Calculated properties

| compound | case | method | transition level above valence band (+3/+2) [eV] | transition level above valence band (+2/+1) [eV] | transition level above valence band (+1/0) [eV] | transition level above valence band (0/-1) [eV] | transition level above valence band (-1/-2) [eV] |
|---|---|---|---|---|---|---|---|
| AlN | V<sub>N</sub>–Ga<sub>Al</sub> complex | PBE0 | 1.20 | 1.21 | 4.45 | 4.88 | 5.59 |